Calculated properties

- GeAs2Te4 (R-3m, no. 166): DFT-r2SCAN volume of the unit cell (hexagonal axes) 606.3 Å³, number of atoms in the cell 21, volume per atom 28.87 Å³
- Ga7P6As (R3m, no. 160): GFN1-xTB (tight binding) volume of the conventional unit cell (hexagonal axes, 42 atoms) 953.2 Å³
- Sc3SiSe2 (Immm, no. 71): DFT-r2SCAN unit cell volume (12 atoms) 246.0 Å³, volume per atom 20.50 Å³
- Rb2PtF6 (Fm-3m, no. 225): DFT (LDA) unit cell volume (36 atoms) 559.8 Å³
- HgCu2SbSe4 (I-42m): DFT-r2SCAN cell volume (Z = 2) 406.6 Å³, volume per atom 25.41 Å³
- PrCoGe (P4/nmm): DFT-r2SCAN cell volume 122.1 Å³, number of atoms in the cell 6
- BaBe2PAs (I4mm, no. 107): DFT-PBEsol cell volume V 183.2 Å³, number of atoms in the cell 10
- ordered Sr0.5Ca0.5Cu (Fm-3m, no. 225): PET-MAD-S 1.6 (machine-learned potential) cell volume (16 atoms) 387.1 Å³
- Sb2Se2Te (R-3m): MACE-MPA-0+D3(BJ) (machine-learned potential) cell volume (hexagonal axes) 418.1 Å³, number of formula units Z 3
- Co2Pd6Ni (Fmmm, no. 69): MACE-MPA-0 (machine-learned potential) unit cell volume (36 atoms) 506.6 Å³
- ScSnIO6 (P312, no. 149): DFT-r2SCAN volume of the unit cell (Z = 1) 127.8 Å³
- Ga9Sb7Se9 (P3m1, no. 156): r2SCAN+D4 cell volume 1417 Å³, number of formula units Z 2
- huntite-type GdFe3(BO3)4: r2SCAN0 conventional cell volume (hexagonal axes) 592.2 Å³, number of atoms in the cell 60, volume per atom 9.870 Å³
- YbAgBi (P63mc, no. 186): DFT-r2SCAN unit cell volume 156.4 Å³, number of formula units Z 2, volume per atom 26.06 Å³
- IrGe (P213): DFT-r2SCAN unit cell volume (8 atoms) 116.4 Å³
- HfPtSnS6 (Cm, no. 8): r2SCAN+D3(BJ) conventional cell volume (Z = 2) 384.0 Å³
- Pb4At5I3 (Cm, no. 8): r2SCAN+rVV10 cell volume 1051 Å³, number of atoms in the cell 24, volume per atom 43.78 Å³
- PdAg3 (Pm-3m, no. 221): DFT-r2SCAN unit cell volume (Z = 1) 66.40 Å³
- AuVF7 (Cm, no. 8): r2SCAN+U conventional cell volume (Z = 2) 273.8 Å³
- RbNa2BN2 (Immm, no. 71): DFT-r2SCAN conventional cell volume (Z = 2) 192.7 Å³
- V5B2Si (I4/mcm, no. 140): DFT-PBE volume of the conventional unit cell (Z = 4) 359.7 Å³
- SrNb2O6 (P-31m, no. 162): DFT-r2SCAN unit cell volume (Z = 1) 129.6 Å³, volume per atom 14.40 Å³
- α-MgCl2 (R-3m): PBE+D3(BJ) unit cell volume (hexagonal axes, 9 atoms) 197.8 Å³, volume per atom 21.98 Å³
- CsP3O8 (P-3): DFT-r2SCAN unit cell volume (12 atoms) 166.2 Å³
- Ti2CrN3 (P-3m1, no. 164): PET-OMat-S (machine-learned potential) unit cell volume (6 atoms) 55.90 Å³
- Cu3MnSb2 (P4mm): MACE-MPA-0 (machine-learned potential) unit cell volume 102.0 Å³, number of formula units Z 1, volume per atom 17.00 Å³
- Sn5Ge4 (R-3m, no. 166): DFT-r2SCAN unit cell volume (hexagonal axes) 1594 Å³, number of atoms in the cell 54
- Ru3Co2NiCu2 (C222, no. 21): PET-OMat-S (machine-learned potential) conventional cell volume (Z = 2) 195.5 Å³, volume per atom 12.22 Å³
- zinc-blende CdS: revTPSS conventional cell volume 205.1 Å³, number of atoms in the cell 8
- GaAl4N2P3 (I-4m2): DFT-HSE06 cell volume V (Z = 2) 314.5 Å³
- LaAg(CO3)2 (Pmc21, no. 26): r2SCAN+rVV10 unit cell volume (Z = 2) 247.6 Å³
- CoPtNiSi6 (P3m1, no. 156): DFT-PBEsol conventional cell volume 123.6 Å³, number of formula units Z 1